Simulation summary

r²SCAN gives Ga2Sr3Zn2 in No. 12 an imaginary dielectric function ε_2 (interband only) at 3 eV of 7.4 and an imaginary dielectric function ε_2 (interband only) at 5 eV of 4.0.